Simulation summary

crystal & space group & method & result \\
\hline
AgIn4AlTe8 & P-42m & PET-OMAD-S (machine-learned potential) & conventional cell volume (14 atoms) 468.5 Å³ \\
Nb3Co3SnGeSi2 & Pm & PET-OMat-S (machine-learned potential) & conventional cell volume (10 atoms) 157.6 Å³ \\
Nb2ZnC & P63/mmc & r²SCAN+rVV10 & conventional cell volume (8 atoms) 115.3 Å³ \\
B1 rubidium fluoride & - & r²SCAN0 & conventional cell volume (8 atoms) 176.7 Å³; volume per atom 22.09 Å³ \\